First-principles data

compound, space group, system, method, remark, result
CdZn15Si8O32(010) surface, "P1, no. 1", -, DFT (r2SCAN), -, surface formation energy 0.96 J/m^2
Li8NpO6, "R-3, no. 148", -, r2SCAN+U, -, spin splitting between the valence band edges 1.84 eV; energy separation between the spin-up and spin-down conduction band minima 0.22 eV
AcRu2Si2, I4/mmm, -, DFT (r2SCAN), -, imaginary part of the interband dielectric function at 0.5 eV 14; imaginary part of the interband dielectric function at 0.75 eV 16; imaginary part of the interband dielectric function at 1 eV 22; imaginary part of the interband dielectric function at 1.25 eV 19; imaginary part of the interband dielectric function at 1.5 eV 13; imaginary part of the interband dielectric function at 2 eV 15
H4MnAs3NS6, "R3, no. 146", biaxially strained by +2.25% in the (0001) plane, DFT-PBEsol, doubtful, CBM effective mass 0.98 m_e
Sc3MnRh4, "R-3m, no. 166", -, DFT (r2SCAN), -, mean net atomic charge of Sc from Bader analysis 1.58 e; mean net atomic charge of Mn from Bader analysis 0.66 e; mean net atomic charge of Rh from Bader analysis -1.35 e
HfZnAl(112) surface, "Imma, no. 74", -, DFT (r2SCAN), -, surface formation energy 1.90 J/m^2
Li3CuNp2Se6, "C2/m, no. 12", -, DFT (r2SCAN), -, calculated E_g^dir 0.66 eV
PbAl2O4, Cmcm, -, DFT (r2SCAN), -, incompressibility 95 GPa